Simulation summary

HSE06 with spin-orbit coupling gives GaHgCuTe3 (Cm) a conduction-band-edge spin splitting calculated with HSE06 of 9 meV, a HSE06 k-linear spin-splitting coefficient at the CBM of 0.98 eV Å, a Rashba contribution to the spin texture at the conduction band edge (HSE06) of 73 %, a fraction of the CBM spin texture along a single axis (HSE06) of 92 %, a HSE06 overall share of conduction-band-edge spins along a single axis of 92 % and a valley splitting at the valence band maximum (HSE06) of 0.000 meV.